[PET-OMat-S (machine-learned potential)] tetragonal K2NiH4 in I4/mmm: volume of the unit cell (Z = 2) = 245.1 Å³
[DFT-r2SCAN] tetragonal potassium hexachloropalladate(IV) in I4/mmm: volume of the unit cell (Z = 2) = 453.6 Å³
[SevenNet-0 (machine-learned potential)] perovskite cesium cadmium fluoride: volume of the unit cell (5 atoms) = 95.31 Å³
[DFT-PBEsol] tetragonal Au2Cu in I4/mmm: volume of the unit cell = 90.95 Å³, number of formula units Z = 2
[WC] cubic Ca2CuGa in Fm-3m: volume of the unit cell = 359.6 Å³, number of formula units Z = 4
[DFT-r2SCAN] orthorhombic PbHgCdO4 in Pmc2_1: volume of the unit cell (Z = 2) = 193.5 Å³
[DFT-r2SCAN] trigonal CdZn5SSe5 in P3m1: volume of the unit cell (Z = 1) = 278.3 Å³
[DFT-r2SCAN] SrBi2O6 in P-31m: volume of the unit cell (Z = 1) = 144.4 Å³
[DFT-r2SCAN] tetragonal LaAu4 in I4/mmm: volume of the unit cell = 217.4 Å³, number of atoms in the cell = 10
[DFT-r2SCAN] zincblende silicon phosphide: volume of the unit cell = 146.6 Å³, number of atoms in the cell = 8
[DFT (LDA)] cubic Ag3Pb in Fm-3m: volume of the unit cell = 301.3 Å³, number of formula units Z = 4
[EAM (force field)] orthorhombic Ti2Au3 in Cmcm: volume of the unit cell (20 atoms) = 355.9 Å³
[PET-OMat-S (machine-learned potential)] hexagonal W4AlGeC2 in P-6m2: volume of the unit cell = 108.0 Å³, number of atoms in the cell = 8
[optB88-vdW] trigonal GePb4C in P3m1: volume of the unit cell = 168.0 Å³, number of atoms in the cell = 6
[r²SCAN+rVV10] tetragonal AgCuCdSnSe4 in I-4: volume of the unit cell (Z = 2) = 412.5 Å³
[PET-OMat-S (machine-learned potential)] monoclinic ordered In0.5Ga0.5P0.25As0.75 in Pm: volume of the unit cell = 206.5 Å³, number of atoms in the cell = 8, volume per atom = 25.82 Å³